Simulation summary

compound & space group & method & result \\
\hline
YPb3 & Pm-3m & rev-vdW-DF2 & cell volume V 120.4 Å³; number of atoms in the cell 4 \\
YSeI & Pmmn & HSE06+D3 & cell volume V 218.0 Å³; number of formula units Z 2 \\
LiCo4FeO8 & F-43m & r2SCAN+U & cell volume V (Z = 4) 518.0 Å³; volume per atom 9.250 Å³ \\
MgScPd2 & Cmmm & DFT-r2SCAN & cell volume V (Z = 4) 270.7 Å³; volume per atom 16.92 Å³ \\
Al2SiS & I-42d & DFT-PBEsol & cell volume V (Z = 4) 344.2 Å³; volume per atom 21.51 Å³ \\
FeCN3H6S2 & P21/c & r2SCAN+rVV10 & cell volume V 602.7 Å³; number of atoms in the cell 52 \\
Cs2InCl5 & P4/mmm & r2SCAN+rVV10 & cell volume V 275.4 Å³; number of atoms in the cell 8 \\
HfSi2Ge3N8 & C2/m & SevenNet-l3i5 (machine-learned potential) & cell volume V (28 atoms) 285.8 Å³ \\
In10Pb3Te3 & I4/mmm & r2SCAN+rVV10 & cell volume V (32 atoms) 936.6 Å³ \\
MgNi5B2 & Immm & DFT-r2SCAN & cell volume V (Z = 2) 165.8 Å³ \\
Nb7Fe6 & R-3m & DFT-r2SCAN & cell volume V (hexagonal axes) 587.3 Å³; number of atoms in the cell 39 \\
HfTaNb2N4 & P3m1 & DFT-PBEsol & cell volume V 86.84 Å³; number of formula units Z 1 \\
Ho3OsO7 & C2221 & DFT-r2SCAN & cell volume V (Z = 4) 564.1 Å³ \\
Mg2Sn2AsP3 & C2 & r2SCAN+rVV10 & cell volume V 406.4 Å³; number of formula units Z 2 \\
Ti6AgSn & P-6m2 & PET-OMat-S (machine-learned potential) & cell volume V 141.8 Å³; number of atoms in the cell 8 \\
LaIr2As2 & P4/nmm & DFT-r2SCAN & cell volume V 186.8 Å³; number of atoms in the cell 10; volume per atom 18.68 Å³ \\
Si & - & DFT (LDA) & cell volume V 156.5 Å³; number of atoms in the cell 8 \\
TaCo2 & Fd-3m & DFT-PBEsol & cell volume V (24 atoms) 294.5 Å³; volume per atom 12.27 Å³ \\
Mn2Co4Ga & R-3m & DFT-r2SCAN & cell volume V (hexagonal axes) 483.8 Å³; number of formula units Z 6; volume per atom 11.52 Å³ \\
Ta11W & Cmmm & EAM (force field) & cell volume V (24 atoms) 426.9 Å³ \\
SrAuTeF & Cmme & r2SCAN+rVV10 & cell volume V 371.2 Å³; number of atoms in the cell 16; volume per atom 23.20 Å³ \\
AuPb4 & Ccce & DFT-PBEsol & cell volume V 564.6 Å³; number of atoms in the cell 20 \\
InNbO4 & I41md & DFT-r2SCAN & cell volume V (24 atoms) 296.4 Å³ \\
SnS2 & Fd-3m & DFT-PBEsol & cell volume V 1152 Å³; number of atoms in the cell 48 \\